| compound | space group | case | functional | result |
|---|---|---|---|---|
| K3(CO3)F | R-3c, #167 | Cl substitutional on O (Cl_O), in the growth environment that most promotes this defect | r²SCAN with HSE06 band edges | defect formation energy at the valence band maximum (q = +1) 0.20 eV; defect formation energy at the valence band maximum (q = 0) 2.90 eV; defect formation energy at the valence band maximum (q = -1) 6.56 eV |
| Sr(ClO3)2 | Fdd2 | - | r2SCAN | number of 3p electrons per chlorine atom in filled states 2.4; occupied Cl 3p band center relative to the valence band maximum -6.67 eV; number of 2p electrons per oxygen atom in filled states 4.8; occupied O 2p band center relative to the valence band maximum -2.68 eV |
| Be3Mg5S6Se2 | P3m1, #156 | - | PBEsol | frequency of the lowest Γ-point optical mode (negative values denote imaginary frequencies) 24.35 cm-1 |
| (211)-oriented HoPt7 surface | Fm-3m, #225 | - | r2SCAN | surface energy σ 1.77 J m⁻² |